At the r2SCAN+rVV10 level, orthorhombic Ni2NbTeSe in Pnma, no. 62 shows a permittivity at 633 nm (ε1) of 5.5 and a permittivity at 633 nm (ε2) of 17. According to DFT-r2SCAN, hexagonal InPdTm in P-62m, no. 189 has a shear modulus of 32.2 GPa, a Young's modulus of 87.4 GPa, a Poisson ratio of 0.36, a density of 10.3 g/cm³, a hydrostatic bulk modulus of 99.4 GPa and a universal anisotropy index of 0.67. At the DFT-r2SCAN level, monoclinic Co2SbTe3 in Pm, no. 6 (remark: metallic, and in good metals electrons carry most of the heat) shows a bulk over shear modulus of 1.53, a longitudinal sound speed of 4.51 km/s, a transverse sound speed of 2.66 km/s, a mean sound speed of 2.95 km/s, a Debye temperature of 316 K and a minimum lattice thermal conductivity of 0.71 W/(m K). According to DFT-r2SCAN, a monoclinic LaBa5O6(131) slab in C2/m, no. 12 (terminated by O over Ba5LaO4) has a work function of 2.5 eV. According to RPBE, the (110) surface of Pd13Te3 in Fd-3m has an adsorption energy of whole O2 in RPBE of -0.39 eV. According to DFT-r2SCAN, hexagonal GaFeNd3S7 in P63, no. 173 has a field gradient Vzz (Fe) of 15.5 ×10²¹ V/m², a field gradient's asymmetry (Fe) of 0.09, a field gradient Vzz (Ga) of -0.42 ×10²¹ V/m², a field gradient's asymmetry (Ga) of 0.34, a quadrupole coupling size (Ga) of 1.75 MHz and a highest NQR line (Ga) of 0.894 MHz. According to DFT-r2SCAN, orthorhombic Sc2LiNaF8 in Cmmm, no. 65 has a mean electron mass of 6.00 electron masses. According to DFT-r2SCAN, rhombohedral CdK4As2 in R-3m, no. 166 has an energy of formation of -0.6 eV per atom. According to r2SCAN+rVV10, monoclinic VSb2Se4 in C2/m, no. 12 has a magnetisation of 0.19 T. According to DFT-r2SCAN, AgCu4F7 in Imm2 has a highest phonon frequency of 582 cm-1, a highest longitudinal phonon frequency at gamma of 582 cm-1, a mean phonon frequency of 225 cm-1, a Debye temperature of the mean phonon frequency of 431 K, a widest phonon gap of 19 cm-1 and a zero point energy of 41.8 meV/atom. At the r2SCAN with HSE06 band edges level, a H interstitial defect (H_i) in orthorhombic scandium niobate in Pnc2, no. 30 shows a unpaired electrons (charge +1) of 0.00, a unpaired electrons (charge 0) of 1 and a unpaired electrons (charge -1) of 0.00. At the DFT-r2SCAN level, Sr4AgSn3 in Pmm2 (remark: metallic, and in good metals electrons carry most of the heat) shows a bulk over shear modulus of 1.79, a longitudinal sound speed of 3.43 km/s, a transverse sound speed of 1.94 km/s, a mean sound speed of 2.15 km/s, a Debye temperature of 197 K and a minimum lattice thermal conductivity of 0.38 W/(m K). According to r2SCAN+rVV10, Cr(110) [Im-3m] on top of BaAgSb(11-20) [P63/mmc] (remark: this method failed a lab check: work of separation) has a work of separation of 2.06 J/m². According to DFT-r2SCAN, triclinic CoTa3N in P-1, no. 2 has an elastic constant (C24) of 1.3 GPa, an elastic constant (C25) of -5.0 GPa, an elastic constant (C26) of -16.0 GPa, an elastic constant (C34) of -9.7 GPa, an elastic constant (C35) of -7.3 GPa and an elastic constant (C36) of 0.0 GPa. At the DFT-r2SCAN level, the complex formed by a Si-on-La substitution and an O-site vacancy (Si_La–V_O) in hexagonal lanthana in P-3m1, no. 164 shows a metastable transition level above valence band (+1/0) of 3.90 eV and a metastable transition level above valence band (0/-1) of 3.96 eV. At the DFT-HSE06 level, GaSb(110) [F-43m]/AgInSe2(110) [I-42d] (remark: not checked against measurements) shows a valence offset (film less substrate) of 1.15 eV and a conduction offset (film less substrate) of 0.91 eV.